DFT results

At the DFT-PBE level, CsCl-type AgLa shows a unit cell volume of 56.24 Å³ and a number of atoms in the cell of 2. According to HSE03, RhPt₅ (C2/m, no. 12) has a unit cell volume (Z = 2) of 178.9 Å³ and a volume per atom of 14.90 Å³. At the rev-vdW-DF2 level, Ga2Si4O11 (P-1) shows a unit cell volume of 233.5 Å³ and a number of atoms in the cell of 17. According to MACE-MPA-0 (machine-learned potential), ScCa₂BiO₆ (P4/mmm, no. 123) has a unit cell volume of 143.2 Å³ and a number of atoms in the cell of 10. According to MACE-MPA-0 (machine-learned potential), Ru₄Co₅ (I4/mmm, no. 139) has a unit cell volume of 222.0 Å³ and a number of atoms in the cell of 18. At the DFT-PBEsol level, Pd₇Al₃ (C2/m, no. 12) shows a unit cell volume of 284.0 Å³, a number of formula units Z of 2 and a volume per atom of 14.20 Å³. According to DFT (LDA), CsZnBAsPO₈ (P1, no. 1) has a unit cell volume (Z = 2) of 367.2 Å³. At the DFT-HSE06 level, BaCa₄Te₃Se₂ (Cm, no. 8) shows a unit cell volume of 640.1 Å³ and a number of formula units Z of 2. According to DFT-r2SCAN, MnPdAs (Pnma, no. 62) has a unit cell volume (12 atoms) of 192.5 Å³ and a volume per atom of 16.04 Å³. At the DFT-r2SCAN level, YGaAlSi (Cmcm, no. 63) shows a unit cell volume of 301.9 Å³ and a number of formula units Z of 4. At the DFT-r2SCAN level, Ca₃RhN₃ (P6₃/m, no. 176) shows a unit cell volume (14 atoms) of 227.4 Å³. At the DFT-r2SCAN level, MgCo₃P₂ (C2/m, no. 12) shows a unit cell volume of 430.9 Å³ and a number of formula units Z of 6. At the r²SCAN+rVV10 level, V₂MoS₂Se₄ (P3m1, no. 156) shows a unit cell volume of 182.4 Å³, a number of formula units Z of 1 and a volume per atom of 20.26 Å³. According to DFT-PBEsol, ScBi₂S₄Br (C2/m, no. 12) (remark: doubtful: it relaxed to a cell whose proportions differ from the given one's by over 8%) has a unit cell volume of 368.3 Å³ and a number of atoms in the cell of 16. At the DFT-r2SCAN level, Ca₂Ir₃Ga (P6₃/mmc, no. 194) shows a unit cell volume (12 atoms) of 213.6 Å³ and a volume per atom of 17.80 Å³. At the PET-OMat-S (machine-learned potential) level, Ti₂GeC MAX phase shows a unit cell volume (Z = 2) of 107.5 Å³.